First-principles data

[r2SCAN] BaAlF5 [P212121], V(Ba)^×, Ba-rich: formation energy = 15.31 eV
[PBEsol] MgAu3Cu [C2/c], neutral Au-on-Mg antisite, 30-atom cell, from the pure elements: formation energy = 1.32 eV
[r2SCAN+D3(BJ)+SOC] Pt2Pd4GeSi2 [P1], neutral Ge-on-Si antisite (site 2 of 2), 27-atom cell, from the pure elements (remark: doubtful: it includes the strain energy of another functional's geometry): formation energy = 0.79 eV
[r2SCAN+rVV10] HfZrAu2 [P4mm], neutral O interstitial, 32-atom cell, from the pure elements (remark: doubtful: it includes the strain energy of another functional's geometry): formation energy = -5.31 eV
[r2SCAN+rVV10] VTe2 [C2/m], Vac(V)^×, V-rich: formation energy = 2.16 eV
[r2SCAN] ZrTaC2 [P3m1], V(Zr)^× (site 3 of 3), 36-atom cell, from the pure elements: formation energy = 7.65 eV
[r2SCAN] ZrCuSn [P63mc], neutral Zr vacancy, 36-atom cell, from the pure elements: formation energy = 1.43 eV
[r2SCAN] triclinic CaGe2O5, V(Ge)^×, site 2i at 0.31 0.68 0.74, Ge-rich: formation energy = 8.92 eV
[PET-OMAD-S (machine-learned potential)] Sc2Rh6B [Fm-3m], neutral Sc-on-Rh antisite, 36-atom cell, from the pure elements: formation energy = -0.25 eV
[r2SCAN] Hf2BN [Cmcm], V(Hf)^× (5-fold site), 32-atom cell, from the pure elements: formation energy = 2.23 eV
[r2SCAN] Al3PAs2 [I-4m2], H(i)^×, 30-atom cell, from the pure elements: formation energy = 2.07 eV
[r2SCAN] CrB-type MoB, V(Mo)^×, Mo-rich: formation energy = 2.16 eV
[vdW-DF-cx] FeZrAs2 [P4/nmm], neutral As interstitial, 32-atom cell, from the pure elements (remark: doubtful: it includes the strain energy of another functional's geometry): formation energy = 4.72 eV
[PBEsol] RbKCd2As2 [P-3m1], neutral K-on-Rb antisite, 24-atom cell, from the pure elements: formation energy = 0.00 eV
[PET-OMat-S (machine-learned potential)] InGaAsSb [Pmm2], As(i)^×, 24-atom cell, from the pure elements: formation energy = 2.06 eV
[r2SCAN] SrCaZn2As3 [P-1], V(As)^× (7-fold site), 28-atom cell, from the pure elements: formation energy = 3.15 eV
[r2SCAN] Ba3CaRu2O9 [P63/mmc], Ru(i)^×, 30-atom cell, from the pure elements (remark: not the ground state): formation energy = 3.24 eV
[PET-MAD-S 1.6 (machine-learned potential)] Sc2AgGa [P4/mmm], Ag(Ga)^×, 32-atom cell, from the pure elements: formation energy = 0.58 eV
[r2SCAN+rVV10] LaZn5Ga7 [C2], V(Zn)^× (next to 6 Ga and 4 Zn), 26-atom cell, from the pure elements: formation energy = -0.04 eV
[MS-B86bl] CaPdIn [P31m], neutral H interstitial, 27-atom cell, from the pure elements (remark: doubtful: it includes the strain energy of another functional's geometry): formation energy = 0.00 eV
[r2SCAN] K3InCl6 [R-3], V(Cl)^×, 30-atom cell, from the pure elements: formation energy = 3.20 eV
[PBEsol] Ba2GaAsO [P-1], neutral Ga vacancy, 30-atom cell, from the pure elements: formation energy = 1.14 eV
[GAM] HfTa2Nb5N8 [P1], neutral N vacancy (site 1 of 8), 32-atom cell, from the pure elements (remark: doubtful: it includes the strain energy of another functional's geometry): formation energy = 1.27 eV
[r2SCAN] Ni3AlO6 [R3], V(O)^×, O-rich: formation energy = 2.19 eV